Computed values

Q: What does r2SCAN+rVV10 give for Sr2AlGeP [P21/m]?
A: The mean on site force constant (Sr) is 70 N/m, the mean on site force constant (Al) is 135 N/m, the mean on site force constant (Ge) is 85 N/m and the mean on site force constant (P) is 132 N/m.

Task: estimate the DFT-r2SCAN result for Sc3PdGa [Cmcm, no. 63].
Answer: electrons per atom (filled shells, Sc 3d) 1.8, band centre from the Fermi level (filled shells, Sc 3d) -1.68 eV, electrons per atom (filled shells, Pd 4d) 9.3, band centre from the Fermi level (filled shells, Pd 4d) -3.56 eV, electrons per atom (filled shells, Ga 4s) 1.3 and band centre from the Fermi level (filled shells, Ga 4s) -6.56 eV